Compound; Space group; Method; Remark; mh* (harmonic average over directions) [m_0]
tetragonal scandium orthoarsenate (ScAsO4); I41/a; GGA-PBEsol; doubtful; 1.572